Calculated properties

We ran r2SCAN with spin–orbit coupling on hole carriers in sodium zirconium fluoride Na5Zr2F13 [C2/m, #12] (remark: The holes are so heavy that they may hop rather than move in bands, which the calculation assumes) and found that its highest power factor normalised by the relaxation time at 300 K is 16 ×10¹⁰ W/(m K² s), its highest power factor normalised by the relaxation time at 600 K is 17 ×10¹⁰ W/(m K² s) and its highest power factor normalised by the relaxation time at 900 K is 17 ×10¹⁰ W/(m K² s).
We ran r2SCAN with spin–orbit coupling on negative charge carriers (e⁻) in warwickite MgScO4B and found that its highest power factor normalised by the relaxation time at 300 K is 8.7 ×10¹⁰ W/(m K² s), its highest power factor normalised by the relaxation time at 600 K is 11 ×10¹⁰ W/(m K² s) and its highest power factor normalised by the relaxation time at 900 K is 11 ×10¹⁰ W/(m K² s).
We ran r2SCAN with spin–orbit coupling on holes in K3AuSe2 [R-3c] (remark: The holes are so heavy that they may hop rather than move in bands, which the calculation assumes) and found that its highest power factor normalised by the relaxation time at 300 K is 9.0 ×10¹⁰ W/(m K² s), its highest power factor normalised by the relaxation time at 600 K is 9.2 ×10¹⁰ W/(m K² s) and its highest power factor normalised by the relaxation time at 900 K is 9.0 ×10¹⁰ W/(m K² s).
We ran r2SCAN with spin–orbit coupling on hole carriers in zinc gallium telluride ZnGa2Te4 [P-42m, #111] (remark: The undoped crystal's own electrons and holes change the coefficient by 10 μV/K or more up to 10¹⁸ per cm³ at 900 K, and the second set's often at heavier doping and lower temperature too. Those values hang on the gap, and on giving electrons and holes the same relaxation time. r2SCAN usually makes a gap too narrow. HSE06 gives these bands a gap of 1.08 eV) and found that its highest power factor normalised by the relaxation time at 300 K is 7.2 ×10¹⁰ W/(m K² s), its highest power factor normalised by the relaxation time at 600 K is 25 ×10¹⁰ W/(m K² s) and its highest power factor normalised by the relaxation time at 900 K is 49 ×10¹⁰ W/(m K² s).
We ran r2SCAN with spin–orbit coupling on hole carriers in intermetallic Li3TbBi2 [P-3m1, #164] (remark: The undoped crystal's own electrons and holes change the coefficient by 10 μV/K or more up to 10²⁰ per cm³ at 300 K, up to 10²⁰ at 600 K and up to 10²⁰ at 900 K, and the second set's often at heavier doping and lower temperature too. Those values, of which some even have their sign reversed, hang on the overlap, and on giving electrons and holes the same relaxation time. r2SCAN can close a real gap. In the DFT code and without spin-orbit coupling, HSE06 gives these bands a gap of 0.02 eV) and found that its highest power factor normalised by the relaxation time at 300 K is 2.0 ×10¹⁰ W/(m K² s), its highest power factor normalised by the relaxation time at 600 K is 7.3 ×10¹⁰ W/(m K² s) and its highest power factor normalised by the relaxation time at 900 K is 15 ×10¹⁰ W/(m K² s).
We ran HSE06 with spin–orbit coupling on hole carriers in Y2BaSi2O7F2 [P-1, #2] (remark: The holes are so heavy that they may hop rather than move in bands, which the calculation assumes) and found that its highest power factor normalised by the relaxation time at 300 K is 3.7 ×10¹⁰ W/(m K² s), its highest power factor normalised by the relaxation time at 600 K is 3.6 ×10¹⁰ W/(m K² s) and its highest power factor normalised by the relaxation time at 900 K is 3.4 ×10¹⁰ W/(m K² s).
We ran HSE06 with spin–orbit coupling on negative charge carriers (e⁻) in yttrium tungsten boride YWB4 [Pbam, #55] and found that its highest power factor normalised by the relaxation time at 300 K is 23 ×10¹⁰ W/(m K² s), its highest power factor normalised by the relaxation time at 600 K is 52 ×10¹⁰ W/(m K² s) and its highest power factor normalised by the relaxation time at 900 K is 77 ×10¹⁰ W/(m K² s).
When holes in BaSi2P2 [P42mc] is calculated with HSE06 with spin–orbit coupling, the highest power factor normalised by the relaxation time at 300 K is 2.2 ×10¹⁰ W/(m K² s), the highest power factor normalised by the relaxation time at 600 K is 5.9 ×10¹⁰ W/(m K² s) and the highest power factor normalised by the relaxation time at 900 K is 11 ×10¹⁰ W/(m K² s).
When hole carriers in BiAsSe3 [R3m, #160] is calculated with r2SCAN with spin–orbit coupling (remark: The undoped crystal's own electrons and holes change the coefficient by 10 μV/K or more up to 10¹⁹ per cm³ at 600 K and up to 10²⁰ at 900 K, and the second set's often at heavier doping and lower temperature too. Those values, of which some even have their sign reversed, hang on the gap, and on giving electrons and holes the same relaxation time. r2SCAN usually makes a gap too narrow. HSE06 gives these bands a gap of 0.46 eV), the highest power factor normalised by the relaxation time at 300 K is 19 ×10¹⁰ W/(m K² s) and the highest power factor normalised by the relaxation time at 900 K is 66 ×10¹⁰ W/(m K² s).
When hole carriers in ZrSrTeO6 [P-31c, #163] is calculated with HSE06 with spin–orbit coupling, the highest power factor normalised by the relaxation time at 300 K is 11 ×10¹⁰ W/(m K² s), the highest power factor normalised by the relaxation time at 600 K is 15 ×10¹⁰ W/(m K² s) and the highest power factor normalised by the relaxation time at 900 K is 16 ×10¹⁰ W/(m K² s).
We ran r2SCAN with spin–orbit coupling on negative charge carriers (e⁻) in cesium palladium chloride CsPdCl3 [Ibam, #72] and found that its highest power factor normalised by the relaxation time at 300 K is 9.9 ×10¹⁰ W/(m K² s).
When electrons in Ca5Si3 [I4/mcm] is calculated with r2SCAN with spin–orbit coupling (remark: The undoped crystal's own electrons and holes change the coefficient by 10 μV/K or more up to 10²⁰ per cm³ at 300 K, up to 10²⁰ at 600 K and up to 10²¹ at 900 K, and the second set's often at heavier doping and lower temperature too. Those values, of which some even have their sign reversed, hang on the overlap, and on giving electrons and holes the same relaxation time. r2SCAN can close a real gap. HSE06 gives these bands no gap), the highest power factor normalised by the relaxation time at 300 K is 2.6 ×10¹⁰ W/(m K² s), the highest power factor normalised by the relaxation time at 600 K is 8.3 ×10¹⁰ W/(m K² s) and the highest power factor normalised by the relaxation time at 900 K is 13 ×10¹⁰ W/(m K² s).